Calculated properties

CdHgO$_2$ (space group C2/m, no. 12), Li$_{\mathrm{Hg}}$, atomic chemical potentials pinned by the products of host decomposition by r2SCAN with HSE06 band edges (remark: The perfect crystal gains by a distortion that a defect or a carrier set off in another calculation, so it is probably unstable at 0 K, and these numbers are for the undistorted form) -> formation energy E$_f$ of the defect with charge +2 for a Fermi level at the top of the valence band 0.79 eV, formation energy E$_f$ of the defect with charge -1 for a Fermi level at the top of the valence band 2.99 eV
Pd$_5$Fe (space group P-62m, no. 189) by r2SCAN -> compression modulus 185 GPa
a-Al$_2$O$_3$ with a crystalline Zr$_3$WC$_4$ metal gate by r2SCAN with HSE06 band edges (remark: a learned potential made the glass; doubtful) -> hole Schottky barrier 4.47 eV
CuBaP (space group P-6m2, no. 187) by LDA -> enthalpy of formation -0.79 eV/atom